Simulation summary

[r²SCAN] Th4Sb3Te (space group Cmmm): net magnetic moment = 0.0 μB per atom
[r²SCAN] tetragonal V3RhAu (space group I4mm, #107): net magnetic moment = 0.0 μB per atom
[r2SCAN+U+rVV10] monoclinic V2BrClF4 (space group P2/m, #10): net magnetic moment = 0.0 μB per atom
[r2SCAN+U] monoclinic Sr3Sn2MoO9 (space group C2/m, #12): net magnetic moment = 0.0 μB per atom
[GGA-PBEsol] orthorhombic Mn2Sn3Pb (space group Fmm2, #42): net magnetic moment = 0.7 μB per atom
[r²SCAN] ScFe4B4 (space group P21/m): net magnetic moment = 0.4 μB per atom
[MS2] cubic trivanadium silicide: net magnetic moment = 0.2 μB per atom
[GGA-PBEsol] PbSn3(PO4)4 (space group P21): net magnetic moment = 0.0 μB per atom